Crystal; Symmetry; Case; Functional; Remark; Result; experimental value
C12H9I2N3Pb; Cc; (20-1) surface, ending in H over H and C2HI and, on the other side, ending in H over H and C2I; r2SCAN+rVV10; -; "mean surface excess energy per unit area 0.15 J m⁻²; average isotropic surface stress (positive = tensile) 0.0 N/m"; -
B2 CaHg; -; -; PBEsol + SOC; -; "critical temperature for superconductivity with Coulomb parameter μ* = 0.10 0.32 K; critical temperature for superconductivity with Coulomb parameter μ* = 0.16 0.00 K"; -
Pr₆RuBr₁₀; P1̄; -; r2SCAN+rVV10; -; "electron effective mass m_n* (density of states) 5.9 m0; conduction-band effective DOS at 300 K 3.6e+20 cm^-3; energy of the next same-spin conduction band above the lowest conduction band 0.01 eV; effective mass of a hole (m*_h) 6.3 m0; valence-band density-of-states effective mass 4.5 m0; valence band effective density of states N_v at 300 K 2.4e+20 cm^-3"; -
CrMn₇BeAl₃B₈; Pmm2; double counting: fixed, bands: pbesol, kelvin: 600; PBEsol+DMFT at 600 K with a fixed double counting; -; magnetic-ion PDOS normalized to the total DOS at the poorer DMFT gap edge (0 when the gap is absent or determined by a wide band) 0.00 %; -
La₈Cu₂Zn; C2/m; -; r²SCAN; -; "real part of the dielectric constant at a wavelength of 633 nm -13; ε_2 at 633 nm 24"; -
Cs2SiBr6; Fm-3m; -; r2SCAN+rVV10; -; "minimum Si–Br interatomic distance 2.42 Å; minimum Cs–Br interatomic distance 3.74 Å"; -
CaCTeO₅; Pbca; -; r²SCAN; -; "rigidity modulus 32.7 GPa; Young's modulus 83.3 GPa; Poisson's ratio σ 0.27; density 4.20 g cm⁻³; bulk modulus (K) 57.8 GPa; universal anisotropy index (5G_V/G_R + K_V/K_R − 6) 0.70"; density 4.171 g/cm³ (mroseite, X-ray density)
Si2PoSe3; Cm; -; r2SCAN+rVV10; -; "formation energy relative to the convex hull 77 meV per atom; atomization energy per atom 3.67 eV atom⁻¹; density 4.53 g cm⁻³; SOC-corrected formation energy -0.281 eV atom⁻¹"; -
terlinguaite (Hg₂OCl); -; -; r2SCAN+rVV10; -; "pressure derivative of the band gap -21.4 meV/GPa; computed dE_g/d ln V 0.35 eV; computed direct band gap deformation potential ∂E_g,dir/∂ln V 0.70 eV; bulk modulus (K) 16.1 GPa"; -
Pd₆Bi₂P; Fm3̄m; -; r²SCAN; -; computed band gap including spin-orbit coupling 0.00 eV; -
Ba₂SrWO₆; R3̄; vanadium incorporated on the tungsten sublattice; r2SCAN with HSE06 band edges; -; "E_ZPL (electron capture, initial charge 0) 2.97 eV; d_FC (electron capture, initial charge state 0) 1.59 eV; average vibrational quantum for electron capture by a centre of charge 0 54 meV; lower-bound Huang-Rhys factor for capture of an electron by the defect with charge 0 29.5; classical electron capture barrier for charge state 0 0.30 eV; luminescence band maximum for radiative capture of an electron by the defect with charge 0 1.37 eV"; -
C₉H₇NO₄Zn; C2/c; V_C center, 8f site, fractional coordinates 0.22, 0.28, 0.77; r2SCAN+rVV10 with HSE06 band edges; further charges may be stable; "trap level E_t − E_v (+2/0) 1.57 eV; trap depth E_c − E_t (+2/0) 3.12 eV"; -